Computed values

compound; space group; system; theory; remark; result
ZrCu4Zn4; I4/mmm, #139; -; r2SCAN; -; "absolute value of eQV_zz/h at the copper nucleus 11.3 MHz; highest nuclear quadrupole resonance frequency of copper 5.88 MHz; V_zz(Zn) 1.96 ×10²¹ V/m²; asymmetry parameter of the electric field gradient at Zn 0.88; absolute value of eQV_zz/h at the zinc nucleus 5.78 MHz; highest nuclear quadrupole resonance frequency of zinc 1.56 MHz"
CaSc2S3; P-3m1, #164; -; r2SCAN; -; ρλ along the worst axis 178 ×10⁻¹⁶ Ω m²
TaWMo; P3m1, #156; -; r2SCAN; -; "Drude plasma frequency 7.04 eV; Fermi-surface rms average of v_F 8.69 ×10⁵ m/s; λ × ρ_0 8.98 ×10⁻¹⁶ Ω m²; ħω_p,min 6.85 eV; Drude plasma energy (maximum over directions) 7.39 eV; ρλ product along the best axis 8.29 ×10⁻¹⁶ Ω m²"
Pb3Se2S; Cmcm; -; SOGGA; -; Debye temperature from elastic wave velocities 186.4 K
polar orthorhombic hafnium oxide; -; migration of the Sc_Hf–V_Hf pair, q = -5; RPA+ on HSE06's orbitals; "The guest and the vacancy have formal charges of one sign, so they may repel, and be kept together only by the definition; The r2SCAN search in 96 sites also met a path whose top is at only about 2.2 eV; this method missed its lab check"; E_m along [0 0 1] 2.84 eV
Ba2PtSbN; P4/mmm, #123; -; r²SCAN+rVV10; -; "spectral width of the indefinite-permittivity range 2.15 eV; absorptive part ε_2 of the interband dielectric function averaged from 800 to 2500 nm 3.8"
LaPd3Ga2; P6/mmm, #191; -; r2SCAN; -; "V_zz(La) 5.26 ×10²¹ V/m²; asymmetry parameter of the electric field gradient at La 0.00; absolute value of eQV_zz/h at the lanthanum nucleus 26.2 MHz; highest nuclear quadrupole resonance frequency of lanthanum 5.61 MHz; V_zz(Pd) -3.88 ×10²¹ V/m²; asymmetry parameter of the electric field gradient at Pd 0.68"
LaMg14Ni; Amm2, #38; -; r2SCAN; -; "Drude plasma frequency 3.74 eV; Fermi-surface rms average of v_F 5.13 ×10⁵ m/s; λ × ρ_0 19.6 ×10⁻¹⁶ Ω m²; ħω_p,min 2.92 eV; Drude plasma energy (maximum over directions) 4.32 eV; ρλ product along the best axis 15.7 ×10⁻¹⁶ Ω m²"
LiRh(SO4)2; C2/m, #12; -; r2SCAN; -; energy separation ΔE to the next valence band 0.13 eV
TiNb3Mo4; Pmmm, #47; -; PBEsol; -; electronic density of states near the Fermi level (within about 0.4 eV) 0.922 states/eV per atom
RbNaFeBr4; P21, #4; -; HSE06; -; calculated band gap 3.60 eV
KVP4O12; C2/m, #12; -; r²SCAN+U; -; V atomic magnetic moment μ(V) 1.55 μB
BiHfSe; C2/m, #12; -; r²SCAN+rVV10; -; "orbital-resolved DOS at E_F for Bi 6s (eV⁻¹ per Bi atom) 0.021; orbital-resolved DOS at E_F for Bi 6p (eV⁻¹ per Bi atom) 0.26; orbital-resolved DOS at E_F for Hf 5d (eV⁻¹ per Hf atom) 0.39; orbital-resolved DOS at E_F for Se 4p (eV⁻¹ per Se atom) 0.067"
Zr6GaBi2; P-62m, #189; -; r2SCAN; -; bulk modulus B_0 107 GPa
Sr3LaCu4O8; Pmc21; -; r²SCAN+U; -; "ΔE_hull 22 meV/atom; mass density 5.86 g/cm3"
P63/mcm Sc5Si3(0001) on P4/mmm K2PtCl4(100); -; -; r²SCAN+rVV10; this method failed a lab check: work of separation; work of separation W_sep 2.19 J/m^2
MgCdTeSe; R3m, #160; Al incorporated on the Mg sublattice; HSE06; further charges may be stable; "(0/+) thermodynamic transition level above the valence band edge 1.80 eV; donor ionization energy (0/+) 0.03 eV"
HgCd2Se3; Cc, #9; -; r²SCAN+rVV10; -; ΔE_f -0.56 eV atom⁻¹
PtCu2Au5; Pbam, #55; -; r2SCAN; -; D(E_F) with spin-orbit interaction 0.31 per eV per atom
SrTeSe2; Pm, #6; -; r²SCAN+rVV10; -; "spectral width of the indefinite-permittivity range 2.38 eV; absorptive part ε_2 of the interband dielectric function averaged from 800 to 2500 nm 8.7"
(C3H6O)(Br2); C2/c, #15; -; HSE06; -; "calculated smallest direct gap 3.69 eV; calculated band gap with SOC 3.56 eV"
MgTaAu2; P4/mmm, #123; -; r2SCAN; -; "electronic density of states near the Fermi level (within about 0.2 eV) 0.557 states/eV per atom; Fermi-surface average of v_F 6.702 10⁵ m/s; unscreened plasma energy averaged over polarisation directions 6.859 eV; in-plane Drude plasma frequency 7.433 eV; c-axis unscreened plasma energy 5.536 eV; direction-averaged ρλ 8.080 10⁻¹⁶ Ω m²"
Zr3Pb2C2; R-3m; -; r2SCAN; -; average volume per atom 18.6 Å3/atom
K2Sc2Sb2O; I4/mmm, #139; -; r²SCAN+rVV10; -; "optical reflectivity R at 450 nm 35 %; optical reflectivity R at 550 nm 27 %; optical reflectivity R at 633 nm 29 %; optical reflectivity R at 650 nm 29 %"
Sr2ZrSnO6; P21/c, #14; -; r2SCAN; -; "shear modulus 88.6 GPa; Young's modulus 225 GPa; Poisson's ratio σ 0.27; mass density 5.89 g/cm3; bulk modulus 163 GPa; Ranganathan–Ostoja-Starzewski anisotropy index 0.03"
MoWGe4; Cmmm, #65; at 6 GPa; PBEsol; without LO-TO splitting; top zone-centre optical mode 283 cm-1
Mn3Fe2Sn(PO4)6; P1, #1; -; r²SCAN+U; -; "stiffness matrix element C11 210 GPa; stiffness matrix element C12 108 GPa; stiffness matrix element C13 98.6 GPa; stiffness matrix element C22 216 GPa; stiffness matrix element C23 103 GPa; stiffness matrix element C33 207 GPa"
NiAs-type aluminum arsenide; P63/mmc, #194; -; LDA; -; lowest q = 0 optical phonon frequency ν_opt (minus sign if imaginary) 161.9 cm-1
MoRu2; P-6m2, #187; -; r2SCAN; -; ρ × λ parallel to the c axis 8.529 10⁻¹⁶ Ω m²
Au3InSb2; I4/mmm, #139; -; rev-vdW-DF2; -; average volume per atom 23.9 Å3/atom
Sr4InBi; Pmmn, #59; -; r2SCAN; -; "electron occupation of the 6p subshell per bismuth atom 4.9; bismuth 6p band centre (filled states only, Fermi level at zero) -2.50 eV"
TlIn3Se4; I422, #97; -; r²SCAN+rVV10; -; ΔE_f -0.61 eV atom⁻¹